1. PtK2I3Br (#38): PET-OMat-S (machine-learned potential) volume 42 Å³ per atom
2. CuNi2Y6 (#71): r2SCAN+rVV10 volume 24 Å³ per atom
3. Np2CaCl8 (#12): r2SCAN+rVV10 volume 26 Å³ per atom
4. Ti3N2 (#60): r2SCAN volume 11 Å³ per atom
5. La2Cu4Ga3Si (P-4m2): r2SCAN volume 18 Å³ per atom
6. ordered In0.6Ga0.2Al0.2Sb (#8), external pressure of 4 GPa: r2SCAN volume 30 Å³ per atom
7. WAs (P63/mmc): AM05 volume 16 Å³ per atom
8. BiLi2Na (#160): LDA volume 24 Å³ per atom
9. GaTlK2I4 (#10): r2SCAN+rVV10 volume 41 Å³ per atom
10. AuCrTe4 (#10): PET-OMat-S (machine-learned potential) (remark: not the ground state) volume 28 Å³ per atom
11. CuCa2Ge2 (#12): r2SCAN volume 21 Å³ per atom
12. wurtz-stannite CdAg2GeS4: r2SCAN volume 23 Å³ per atom
13. PbHgO3 (#161): TM volume 14 Å³ per atom
14. Cd2HgS3 (P3m1): r2SCAN volume 26 Å³ per atom
15. AlYTeO6 (#163): r2SCAN volume 12 Å³ per atom
16. Bi2SnSc6Te3 (#12): r2SCAN+rVV10 volume 26 Å³ per atom
17. La2CoNiO6 (R-3): AM05 (remark: doubtful) volume 11 Å³ per atom
18. Al9Ni3Y2 (#63): r2SCAN volume 16 Å³ per atom
19. BaRh2Ge2 (I4/mmm): r2SCAN volume 21 Å³ per atom
20. SrP2PtO6 (#166): MACE-MPA-0 (machine-learned potential) volume 13 Å³ per atom
21. Ni2Co2Pd2SiGe2 (#6): SevenNet-0 (machine-learned potential) volume 13 Å³ per atom
22. CeKON (#160): r2SCAN volume 18 Å³ per atom
23. Cu2Si (Cmcm): PET-MAD-S 1.6 (machine-learned potential) volume 12 Å³ per atom
24. AuAl (P21/m): HSE06 volume 17 Å³ per atom
25. AlTeBr7 (#7): r2SCAN+rVV10 volume 36 Å³ per atom
26. Ag7Te5 (#12): r2SCAN+rVV10 volume 25 Å³ per atom
27. K2PaNp2Se6 (C2/m): r2SCAN+rVV10 volume 33 Å³ per atom
28. Bi3O4F (#166): r2SCAN volume 16 Å³ per atom
29. TiCdNa2O4 (#82): PBEsol volume 15 Å³ per atom
30. AgLa5 (#123), (110) in-plane biaxial strain of +3%: PBEsol volume 32 Å³ per atom
31. Y2Be2(BO3)3(OH)·H2O (P1): r2SCAN+rVV10 volume 10 Å³ per atom
32. ZnCd2Te2Se (#36): r2SCAN+rVV10 volume 30 Å³ per atom